Simulation summary

- AgBa2F6 (Cmce, orthorhombic): DFT-r2SCAN Curie temperature 16 K, mean-field ordering temperature 50 K, asymptotic Curie temperature 50 K, bandwidth of spin-wave excitations 57 meV
- MgV2O2F6 (P1): r²SCAN+U Curie temperature 23 K, mean-field ordering temperature 165 K, asymptotic Curie temperature 165 K, bandwidth of spin-wave excitations 168 meV
- Al2Ni9V (P4/mmm, tetragonal): DFT-r2SCAN Curie temperature 54 K, mean-field ordering temperature 72 K, asymptotic Curie temperature 56 K
- RhSe3O9 (Cc, monoclinic): DFT-r2SCAN Curie temperature 15 K, mean-field ordering temperature 20 K, asymptotic Curie temperature 20 K, bandwidth of spin-wave excitations 19 meV, magnon stiffness 58 meV Å², exchange stiffness constant Aex 0.13 pJ/m
- AuMnZr2 (P4/mmm, tetragonal): DFT-r2SCAN Curie temperature 1090 K, mean-field ordering temperature 1540 K, asymptotic Curie temperature 1540 K
- FeSn3P6O24 (R3, rhombohedral): r²SCAN+U Curie temperature 27 K, mean-field ordering temperature 34 K, asymptotic Curie temperature 34 K, bandwidth of spin-wave excitations 3.0 meV
- CdCr2SeS3 (Imm2): DFT-r2SCAN Curie temperature 129 K, mean-field ordering temperature 255 K, asymptotic Curie temperature 254 K, bandwidth of spin-wave excitations 69 meV, magnon stiffness 46 meV Å², exchange stiffness constant Aex 0.79 pJ/m
- Lu2NiMnO6 (P21/c): r²SCAN+U Curie temperature 87 K, mean-field ordering temperature 126 K, asymptotic Curie temperature 119 K, bandwidth of spin-wave excitations 56 meV, magnon stiffness 51 meV Å², exchange stiffness constant Aex 0.97 pJ/m; vs experiment: Curie temperature 45 K
- CrCs3Cl7 (P21/c, monoclinic): DFT-r2SCAN Curie temperature 18 K, mean-field ordering temperature 24 K, asymptotic Curie temperature 24 K, magnon stiffness 58 meV Å², exchange stiffness constant Aex 0.14 pJ/m
- CaPtRhO6 (P-31c): DFT-r2SCAN Curie temperature 232 K, mean-field ordering temperature 497 K, asymptotic Curie temperature 205 K, bandwidth of spin-wave excitations 562 meV
- MnCr2Se2S2 (F-43m): DFT-r2SCAN Curie temperature 151 K, mean-field ordering temperature 268 K, asymptotic Curie temperature 120 K, bandwidth of spin-wave excitations 60 meV, magnon stiffness 77 meV Å², exchange stiffness constant Aex 1.3 pJ/m; vs experiment: MnCr2Se2S2 (spinel, Fd-3m): Curie temperature 56 K, Curie-Weiss temperature 50 K (inverse susceptibility extrapolation)
- Mn5V4Zr (P4/mmm, tetragonal): DFT-r2SCAN (remark: may be wrong, to judge by measurements) Curie temperature 2760 K, mean-field ordering temperature 3760 K, asymptotic Curie temperature -5970 K, bandwidth of spin-wave excitations 889 meV